DFT results

- Sr3P3N7 (space group P2/c): r²SCAN modulus of rigidity (G) 55 GPa, Young's modulus 140 GPa
- BaCuGe (space group P213): r²SCAN modulus of rigidity (G) 22.4 GPa, Young's modulus 58.7 GPa, Poisson ratio 0.31, theoretical density 6.01 g cm⁻³, bulk modulus B 51.6 GPa, elastic anisotropy (universal index) 0.16
- Zn2NiSeO6 (space group C2/c): r²SCAN+U modulus of rigidity (G) 60 GPa, Young's modulus 160 GPa
- Si3C13 (space group P2): r²SCAN+rVV10 modulus of rigidity (G) 139 GPa, Young's modulus 345 GPa
- Fe2GeO5 (space group Cmcm): r²SCAN+U modulus of rigidity (G) 77.9 GPa, Young's modulus 206 GPa, Poisson ratio 0.32, theoretical density 4.95 g cm⁻³, bulk modulus B 196 GPa, elastic anisotropy (universal index) 0.39
- BaAl4O7 (space group Pmn21): r²SCAN modulus of rigidity (G) 40.0 GPa, Young's modulus 93.4 GPa, Poisson ratio 0.17, theoretical density 3.66 g cm⁻³, bulk modulus B 46.9 GPa, elastic anisotropy (universal index) 0.13
- TiNb15 (space group Pm-3m): r²SCAN modulus of rigidity (G) 24.1 GPa, Young's modulus 69.1 GPa, Poisson ratio 0.43, theoretical density 8.32 g cm⁻³, bulk modulus B 168 GPa, elastic anisotropy (universal index) 2.9
- BaRhGe3 (space group I4mm): r²SCAN modulus of rigidity (G) 42.5 GPa, Young's modulus 109 GPa, Poisson ratio 0.29, theoretical density 7.17 g cm⁻³, bulk modulus B 85.3 GPa, elastic anisotropy (universal index) 0.01
- Y3GaO (space group Pnma): r²SCAN modulus of rigidity (G) 34 GPa, Young's modulus 90 GPa
- Ag2In (space group C2/c): r²SCAN modulus of rigidity (G) 25.6 GPa, Young's modulus 69.8 GPa, Poisson ratio 0.36, theoretical density 9.68 g cm⁻³, bulk modulus B 85.1 GPa, elastic anisotropy (universal index) 0.08
- RhCuZnIn (space group F-43m): r²SCAN modulus of rigidity (G) 24.0 GPa, Young's modulus 68.2 GPa, Poisson ratio 0.42, theoretical density 9.74 g cm⁻³, bulk modulus B 148 GPa, elastic anisotropy (universal index) 19
- Ti3Ag4 (space group I4/mmm): r²SCAN modulus of rigidity (G) 49.4 GPa, Young's modulus 131 GPa, Poisson ratio 0.33, theoretical density 8.08 g cm⁻³, bulk modulus B 125 GPa, elastic anisotropy (universal index) 2.9
- ScZrCu2As3 (space group R3m): r²SCAN modulus of rigidity (G) 48 GPa, Young's modulus 126 GPa
- ZrIn2 (space group I41/amd): r²SCAN modulus of rigidity (G) 50 GPa, Young's modulus 128 GPa
- Sc4NiCu2Zn (space group R-3m): r²SCAN modulus of rigidity (G) 46.4 GPa, Young's modulus 120 GPa, Poisson ratio 0.29, theoretical density 5.27 g cm⁻³, bulk modulus B 96.3 GPa, elastic anisotropy (universal index) 0.21
- Ca2AuGa3 (space group Pmm2): r²SCAN modulus of rigidity (G) 36.0 GPa, Young's modulus 88.6 GPa, Poisson ratio 0.23, theoretical density 6.15 g cm⁻³, bulk modulus B 47.0 GPa, elastic anisotropy (universal index) 1.5
- La3YPt4 (space group P-1): r²SCAN modulus of rigidity (G) 25.9 GPa, Young's modulus 71.0 GPa, Poisson ratio 0.37, theoretical density 10.9 g cm⁻³, bulk modulus B 93.5 GPa, elastic anisotropy (universal index) 0.57
- C3HAg2N3O3 (space group C2/c): r²SCAN+rVV10 modulus of rigidity (G) 20.5 GPa, Young's modulus 54.7 GPa, Poisson ratio 0.33, theoretical density 4.36 g cm⁻³, bulk modulus B 37.0 GPa, elastic anisotropy (universal index) 13
- RhPdCuGa (space group F-43m): r²SCAN modulus of rigidity (G) 75.7 GPa, Young's modulus 201 GPa, Poisson ratio 0.33, theoretical density 10.7 g cm⁻³, bulk modulus B 197 GPa, elastic anisotropy (universal index) 0.66
- Ti3IrN (space group Imma): r²SCAN modulus of rigidity (G) 99 GPa, Young's modulus 257 GPa
- CaSc2Cu3 (space group P4/mmm): r²SCAN modulus of rigidity (G) 32.0 GPa, Young's modulus 83.6 GPa, Poisson ratio 0.30, theoretical density 4.81 g cm⁻³, bulk modulus B 71.3 GPa, elastic anisotropy (universal index) 0.16
- MgNi9Ge2AsO16 (space group R-3m): r²SCAN+U modulus of rigidity (G) 72 GPa, Young's modulus 192 GPa
- Hg11MoTe4S8 (space group P1): r²SCAN+rVV10 modulus of rigidity (G) 9 GPa, Young's modulus 26 GPa
- Li2CuAl (space group F-43m): GGA-PBEsol modulus of rigidity (G) 36 GPa, Young's modulus 91 GPa
- Ba4Ga3Ge (space group Pmm2): r²SCAN modulus of rigidity (G) 15.4 GPa, Young's modulus 38.2 GPa, Poisson ratio 0.24, theoretical density 4.91 g cm⁻³, bulk modulus B 23.7 GPa, elastic anisotropy (universal index) 0.83
- MnCr2GeSe6 (space group R3): r²SCAN modulus of rigidity (G) 39.6 GPa, Young's modulus 101 GPa, Poisson ratio 0.27, theoretical density 5.59 g cm⁻³, bulk modulus B 74.5 GPa, elastic anisotropy (universal index) 0.11
- SrPd4Au2 (space group I4/mmm): r²SCAN modulus of rigidity (G) 38.0 GPa, Young's modulus 103 GPa, Poisson ratio 0.36, theoretical density 11.7 g cm⁻³, bulk modulus B 124 GPa, elastic anisotropy (universal index) 0.55
- ScFeCo (space group Imma): r²SCAN modulus of rigidity (G) 65.9 GPa, Young's modulus 169 GPa, Poisson ratio 0.28, theoretical density 6.21 g cm⁻³, bulk modulus B 130 GPa, elastic anisotropy (universal index) 0.44
- LiBeSc5V2N8 (space group P2/m): r²SCAN modulus of rigidity (G) 158 GPa, Young's modulus 376 GPa
- weissbergite (TlSbS2): r²SCAN+rVV10 modulus of rigidity (G) 11.2 GPa, Young's modulus 29.4 GPa, Poisson ratio 0.31, theoretical density 6.06 g cm⁻³, bulk modulus B 25.7 GPa, elastic anisotropy (universal index) 2.0 [lab value: density = 5.79 g/cm³ (weissbergite)]
- BaGd2Si3O10 (space group P21/m): r²SCAN modulus of rigidity (G) 34.1 GPa, Young's modulus 91.1 GPa, Poisson ratio 0.34, theoretical density 5.20 g cm⁻³, bulk modulus B 89.7 GPa, elastic anisotropy (universal index) 3.0
- Hf2TaGe2 (space group P4/mbm): r²SCAN modulus of rigidity (G) 104 GPa, Young's modulus 257 GPa